chalcopyrite ZnSiAs2 (I-42d) / r2SCAN+D4 / formation energy -0.28 eV per atom; vs experiment: formation enthalpy = -92.9 kJ/mol
SrPd2In (R-3m) / BEEF-vdW / formation energy -0.64 eV per atom
RuSiGe (Ge fraction 0.625) (P2_13), random substitutional alloy / DFT (r2SCAN) / formation energy -0.40 eV per atom
Cu4SiGeTe6 (Cm) / PET-MAD-S 1.6 (machine-learned potential) / formation energy -0.12 eV per atom
Ho2LuN3 (P-3m1) / DFT (r2SCAN) / formation energy -2.05 eV per atom
BaRuPF (P4/nmm) / DFT (r2SCAN) / formation energy -2.25 eV per atom
ScRuNiIn (F-43m) / BLYP / formation energy -0.34 eV per atom
HfTa3CN3 (Amm2) / TM (remark: doubtful: it includes the strain energy of another functional's geometry) / formation energy -1.15 eV per atom